According to DFT (r2SCAN), hexagonal Zr₃NiRhCuAl₃ [P-6] has a shear modulus of 69.8 GPa, a Young's modulus of 180 GPa, a Poisson ratio of 0.29, a density of 6.47 g/cm³, a hydrostatic bulk modulus of 145 GPa and a universal anisotropy index of 1.2.
At the PBEsol+U level, delafossite LaCuO2 [R-3m] (-1.2% biaxial strain in the (0001) plane) shows a theoretical band gap of 3.18 eV.
At the DFT (r2SCAN) level, orthorhombic NbMn₂Rh₃ [Cmmm] shows an electrons per atom (filled shells, Nb 4d) of 4.1, a band centre from the Fermi level (filled shells, Nb 4d) of -3.65 eV, an electrons per atom (filled shells, Mn 3d) of 5.5, a band centre from the Fermi level (filled shells, Mn 3d) of -3.13 eV, an electrons per atom (filled shells, Rh 4d) of 8.4 and a band centre from the Fermi level (filled shells, Rh 4d) of -3.29 eV.
At the r²SCAN+rVV10 level, hexagonal LaPuH₂I₄ [P-6m2] shows a site moments (Pu) of 4.46 μB.
According to DFT (r2SCAN), trigonal AgSnNb₂S₄ [P-3m1] has a permittivity at 633 nm (ε1) of 4.0 and a permittivity at 633 nm (ε2) of 11.
According to HSE06 with spin-orbit coupling where it matters, at 300 K, Zn3FeSe4 [Pmm2] (carriers: holes) (remark: without spin-orbit coupling) has a density-of-states mass of the holes in HSE06 of 0.93 mₑ.
According to r²SCAN+rVV10 with HSE06 band edges, tin on the zinc site in monoclinic ordered ZnSnAs₁.₅P₀.₅ [C2] (under the most favorable growth conditions for the defect) has a formation energy with Fermi level at valence band top (charge +2) of -0.28 eV, a formation energy with Fermi level at valence band top (charge +1) of 0.68 eV and a formation energy with Fermi level at valence band top (charge 0) of 1.64 eV.
According to DFT (r2SCAN), orthorhombic Y₂PO [Pmmn] has a states at the Fermi level per eV per atom of its element (Y 4d) of 0.51, a states at the Fermi level per eV per atom of its element (P 3p) of 0.047 and a states at the Fermi level per eV per atom of its element (O 2p) of 0.017.
At the DFT (r2SCAN) level, trigonal K₃Ta₂BiO₉ [P-3m1] (+2.25% (0001) biaxial strain) shows a theoretical smallest direct gap of 1.856 eV.
According to DFT (r2SCAN), tetragonal Nb₅Sb₄ [I4/m] has a plasma frequency of 2.63 eV, a rms Fermi velocity of 3.41 ×10⁵ m/s, a resistivity times mean free path of 26.2 ×10⁻¹⁶ Ω m², a lowest plasma frequency of 2.43 eV, a highest plasma frequency of 2.99 eV and a resistivity times mean free path along best axis of 19.8 ×10⁻¹⁶ Ω m².
According to r²SCAN+U+rVV10, orthorhombic MnInBr₃ [Pnma] has a nearest neighbours (Mn–Br) of 2.61 Å and a nearest neighbours (In–Br) of 3.19 Å.
At the DFT-PBEsol level, the (001) surface of CrAsSe [P213] (12.1 Å film) shows a surface energy of 0.91 J/m².
According to r²SCAN+rVV10, trigonal PuBrCl [P3m1] has an interband ε2 (0.5 eV) of 13, an interband ε2 (0.75 eV) of 31, an interband ε2 (1 eV) of 8.9, an interband ε2 (1.25 eV) of 5.4, an interband ε2 (1.5 eV) of 3.9 and an interband ε2 (2 eV) of 1.7.
At the DFT (r2SCAN) level, Ca(OH)Br [P63mc] shows an electrons per atom (filled shells, O 2p) of 5.2, a band centre from the valence band top (filled shells, O 2p) of -2.39 eV, an electrons per atom (filled shells, H 1s) of 0.3, a band centre from the valence band top (filled shells, H 1s) of -5.01 eV, an electrons per atom (filled shells, Br 4p) of 5.7 and a band centre from the valence band top (filled shells, Br 4p) of -1.20 eV.
According to DFT (r2SCAN), orthorhombic NbCrP [Pnma] has a nearest neighbours (Cr–P) of 2.33 Å and a nearest neighbours (Nb–P) of 2.60 Å.
At the DFT (r2SCAN) level, tetragonal La₂Pt₄AgGe₃ [P-4m2] shows a theoretical band gap with spin-orbit coupling of 0.00 eV.
According to DFT (r2SCAN), the (1 0 0) facet of cubic HfOs [Pm-3m] has a work function of 3.33 eV.
At the r²SCAN+rVV10 level, ZnAlSbTe [R3m] shows an energy above hull of 9 meV/atom, a cohesive energy of 3.06 eV/atom, a density of 4.95 g/cm³ and a formation energy with spin-orbit coupling of -0.371 eV/atom.
At the r²SCAN+rVV10 level, orthorhombic silver(II) fluoride [Pbcn] shows a mean field temperature of 280 K, a Curie Weiss temperature of -179 K, a magnon bandwidth of 224 meV and a fastest magnon speed of 68 km/s.
According to MACE-MPA-0 (machine-learned potential), rhombohedral ordered Nb₃Mo₃PbSi₀.₅Ge₀.₅ [R3] has an elastic Debye temperature of 365.6 K.
At the DFT (r2SCAN) level, orthorhombic La₆RhPd₅ [Immm] shows a mean interband ε2 from 800 to 2500 nm of 9.3.
At the HSE06 with spin–orbit coupling level, monoclinic AsSe₂ [C2/m] shows a undoped Seebeck coefficient with scattering by density of states (600 K) of 262 μV/K and a undoped Seebeck coefficient with scattering by density of states (900 K) of 226 μV/K.
At the r²SCAN+rVV10 level, Bi₂Se₃(0001) (R-3m)/Ba₂ZnN₂(001) (I4/mmm) shows a work of separation of 0.764 J/m², a shortest distance across of 3.43 Å and an interface dipole of 2.62 eV.
At the DFT (r2SCAN) level, trigonal Sc₂IrO₆ [P321] shows a shear modulus of 69 GPa and a Young's modulus of 182 GPa.
According to DFT (r2SCAN), hexagonal Ti₃Nb [P6₃/mmc] has an electrons per atom (filled shells, Ti 3d) of 2.9, a band centre from the Fermi level (filled shells, Ti 3d) of -1.54 eV, an electrons per atom (filled shells, Nb 4d) of 4.6 and a band centre from the Fermi level (filled shells, Nb 4d) of -1.88 eV.
According to DFT (r2SCAN), hexagonal MgTi₄AlC₂ [P-6m2] has a density of 3.782 g/cm³, a mean distance to the nearest neighbour of 2.323 Å, a lattice constant a of 3.072 Å, a lattice constant c of 14.33 Å and a mean distance from the Ti site to its 3 nearest neighbours of 2.107 Å.
At the r²SCAN with spin–orbit coupling level, conduction electrons in monoclinic scandium metaphosphate [Cc] (remark: The electrons are so heavy that they may hop rather than move in bands, which the calculation assumes) shows a highest power factor over relaxation time (300 K) of 4.6 ×10¹⁰ W/(m K² s), a highest power factor over relaxation time (600 K) of 4.2 ×10¹⁰ W/(m K² s) and a highest power factor over relaxation time (900 K) of 3.5 ×10¹⁰ W/(m K² s).
According to Boltzmann equation in the hybrid HSE06, rhombohedral La₂FeAlO₆ [R-3] (temperature: 300) (remark: without scattering by spins) has a mean lattice thermal conductivity at 300 K by the Boltzmann equation in HSE06 of 3.16 W/(m K), a lattice thermal conductivity in its worst direction at 300 K by the Boltzmann equation in HSE06 of 2.99 W/(m K) and a ratio of the best direction's lattice thermal conductivity to the worst's at 300 K by the Boltzmann equation in HSE06 of 1.18.
According to DFT (r2SCAN), trigonal Hf₄CNS₂ [P-3m1] has a plasma frequency of 4.51 eV, a rms Fermi velocity of 5.88 ×10⁵ m/s, a resistivity times mean free path of 15.1 ×10⁻¹⁶ Ω m², a lowest plasma frequency of 3.18 eV, a highest plasma frequency of 5.05 eV and a resistivity times mean free path along best axis of 12.2 ×10⁻¹⁶ Ω m².
At the DFT (r2SCAN) level, rhombohedral NaRhSe₂ [R-3m] shows a theoretical smallest direct gap of 1.080 eV.
At the r²SCAN+rVV10 shifted to the HSE06 gap level, monoclinic C₁₂H₁₃ClN₂O₄ [P2₁] shows a refractive index at long wavelengths of 1.76, an electronic permittivity of 3.11, a refractive index at 589 nm of 1.82, a birefringence at long wavelengths of 0.370, a birefringence at 589 nm of 0.414 and a Abbe number of 19.
According to r²SCAN+U, monoclinic Ba₂CaCuMn₂F₁₄ [C2/c] has a bulk modulus of 60 GPa.